{"formula": "BaBe2ZnB2O6F2", "sg": "P-3, trigonal", "xc": "DFT (r2SCAN)", "volume of the conventional unit cell (14 atoms) [Å³]": 140.8}
{"formula": "Li3Be2Ga2F13", "sg": "P3, trigonal", "xc": "DFT (r2SCAN)", "volume of the conventional unit cell [Å³]": 233.4, "number of formula units Z": 1, "volume per atom [Å³]": 11.67}